Simulation summary

| crystal | symmetry | measured | functional | result |
|---|---|---|---|---|
| NbSeCl3 | P2/c | - | r2SCAN+rVV10 | modulus of rigidity 7.9 GPa; Young's modulus 20.6 GPa; Poisson ratio 0.31; density ρ 3.73 g/cm^3; B 16.3 GPa; universal anisotropy factor AU 8.3 |
| Hf2Se3S | Pmn21 | - | r2SCAN+rVV10 | modulus of rigidity 21.7 GPa; Young's modulus 53.8 GPa; Poisson ratio 0.24; density ρ 6.96 g/cm^3; B 27.3 GPa; universal anisotropy factor AU 6.5 |
| YFe2B2 | I4/mmm | - | r2SCAN meta-GGA | modulus of rigidity 87.0 GPa; Young's modulus 217 GPa; Poisson ratio 0.24; density ρ 6.19 g/cm^3; B 133 GPa; universal anisotropy factor AU 2.4 |
| Li2HgSiTe4 | I-4 | - | r2SCAN+rVV10 | modulus of rigidity 11 GPa; Young's modulus 30 GPa |
| Ba4Au2BiSb | P4/mmm | - | r2SCAN+rVV10 | modulus of rigidity 18 GPa; Young's modulus 47 GPa |
| C7H7Cl2NO2S | P-1 | - | r2SCAN+rVV10 | modulus of rigidity 5.5 GPa; Young's modulus 14.3 GPa; Poisson ratio 0.31; density ρ 1.77 g/cm^3; B 12.1 GPa; universal anisotropy factor AU 2.1 |
| Sc3As2Te | P63/mmc | - | r2SCAN meta-GGA | modulus of rigidity 56.3 GPa; Young's modulus 138 GPa; Poisson ratio 0.23; density ρ 5.18 g/cm^3; B 83.8 GPa; universal anisotropy factor AU 0.14 |
| Ba3Au3Ga | C2/m | - | r2SCAN meta-GGA | modulus of rigidity 11.4 GPa; Young's modulus 30.5 GPa; Poisson ratio 0.34; density ρ 8.10 g/cm^3; B 29.8 GPa; universal anisotropy factor AU 0.88 |
| TiCu4ZnGa2 | P4/mmm | - | r2SCAN meta-GGA | modulus of rigidity 53.6 GPa; Young's modulus 142 GPa; Poisson ratio 0.33; density ρ 8.02 g/cm^3; B 138 GPa; universal anisotropy factor AU 1.5 |
| As4Se3 | R-3m | - | r2SCAN+rVV10 | modulus of rigidity 25.0 GPa; Young's modulus 61.7 GPa; Poisson ratio 0.24; density ρ 5.55 g/cm^3; B 27.2 GPa; universal anisotropy factor AU 4.1 |
| SrPd4Si2 | P42/mnm | - | r2SCAN meta-GGA | modulus of rigidity 49.7 GPa; Young's modulus 132 GPa; Poisson ratio 0.33; density ρ 7.96 g/cm^3; B 131 GPa; universal anisotropy factor AU 0.58 |
| Ba4BiSbO | I4mm | - | r2SCAN+rVV10 | modulus of rigidity 21 GPa; Young's modulus 52 GPa |
| CaTiS3 | Pnma | - | r2SCAN meta-GGA | modulus of rigidity 45.8 GPa; Young's modulus 116 GPa; Poisson ratio 0.26; density ρ 3.07 g/cm^3; B 80.8 GPa; universal anisotropy factor AU 0.27 |
| CdBe3Te4 | P-43m | - | r2SCAN meta-GGA | modulus of rigidity 29 GPa; Young's modulus 74 GPa |
| CH3O3PPb | R-3 | - | r2SCAN+rVV10 | modulus of rigidity 11.0 GPa; Young's modulus 26.5 GPa; Poisson ratio 0.21; density ρ 3.97 g/cm^3; B 12.0 GPa; universal anisotropy factor AU 2.7 |
| ZnO | P63/mmc | ZnO (P63mc): Young's modulus 122 GPa (single crystal); ZnO (zincite, P63mc): shear modulus 46.3 GPa (298 K, isotropic average, constant electric field) | r2SCAN meta-GGA | modulus of rigidity 46 GPa; Young's modulus 129 GPa |
| CuFe5O8 | F-43m | - | r2SCAN+U | modulus of rigidity 67.5 GPa; Young's modulus 180 GPa; Poisson ratio 0.34; density ρ 5.21 g/cm^3; B 183 GPa; universal anisotropy factor AU 0.20 |
| Ba2Te3 | P-1 | - | r2SCAN+rVV10 | modulus of rigidity 9.9 GPa; Young's modulus 26.7 GPa; Poisson ratio 0.34; density ρ 5.24 g/cm^3; B 26.9 GPa; universal anisotropy factor AU 6.2 |
| Sc3Mg3PdGe2 | P-62m | - | r2SCAN meta-GGA | modulus of rigidity 55.5 GPa; Young's modulus 136 GPa; Poisson ratio 0.23; density ρ 4.41 g/cm^3; B 83.0 GPa; universal anisotropy factor AU 0.41 |
| K2Pt | Fm-3m | - | r2SCAN meta-GGA | modulus of rigidity 7.8 GPa; Young's modulus 20.3 GPa; Poisson ratio 0.30; density ρ 4.22 g/cm^3; B 17.0 GPa; universal anisotropy factor AU 0.14 |
| CsCl-type HfPd | - | - | r2SCAN meta-GGA | modulus of rigidity 29 GPa; Young's modulus 81 GPa |
| Sc2SnSb | Cmcm | - | r2SCAN meta-GGA | modulus of rigidity 36.9 GPa; Young's modulus 94.5 GPa; Poisson ratio 0.28; density ρ 5.56 g/cm^3; B 71.4 GPa; universal anisotropy factor AU 1.5 |
| Sn2TeSe3 | Pmn21 | - | r2SCAN+rVV10 | modulus of rigidity 18.7 GPa; Young's modulus 46.7 GPa; Poisson ratio 0.25; density ρ 5.99 g/cm^3; B 23.9 GPa; universal anisotropy factor AU 2.9 |
| VMoC | P3m1 | - | r2SCAN meta-GGA | modulus of rigidity 153 GPa; Young's modulus 384 GPa; Poisson ratio 0.25; density ρ 7.57 g/cm^3; B 260 GPa; universal anisotropy factor AU 0.40 |
| Pu2Pd2In | P4/mbm | - | r2SCAN meta-GGA | modulus of rigidity 31.4 GPa; Young's modulus 83.8 GPa; Poisson ratio 0.33; density ρ 11.8 g/cm^3; B 84.0 GPa; universal anisotropy factor AU 0.45 |
| C14H11ClN2O | P-1 | - | r2SCAN+rVV10 | modulus of rigidity 6.6 GPa; Young's modulus 17.1 GPa; Poisson ratio 0.29; density ρ 1.51 g/cm^3; B 12.6 GPa; universal anisotropy factor AU 1.5 |
| LaSc2Zn3 | P4/mmm | - | r2SCAN meta-GGA | modulus of rigidity 32.2 GPa; Young's modulus 83.4 GPa; Poisson ratio 0.29; density ρ 5.65 g/cm^3; B 66.8 GPa; universal anisotropy factor AU 2.4 |
| KSr2Mg2O2F5 | I4/mmm | - | r2SCAN+rVV10 | modulus of rigidity 59 GPa; Young's modulus 147 GPa |
| ScFe3C | Pm-3m | - | r2SCAN meta-GGA | modulus of rigidity 65.4 GPa; Young's modulus 164 GPa; Poisson ratio 0.25; density ρ 6.21 g/cm^3; B 110 GPa; universal anisotropy factor AU 0.62 |
| WRe6Ir | P-6m2 | - | r2SCAN meta-GGA | modulus of rigidity 182 GPa; Young's modulus 470 GPa |
| Ti2VIr | P42/mmc | - | r2SCAN meta-GGA | modulus of rigidity 75.1 GPa; Young's modulus 200 GPa; Poisson ratio 0.33; density ρ 9.48 g/cm^3; B 198 GPa; universal anisotropy factor AU 0.29 |
| Fe8Ni | I4/mmm | - | r2SCAN meta-GGA | modulus of rigidity 82 GPa; Young's modulus 213 GPa |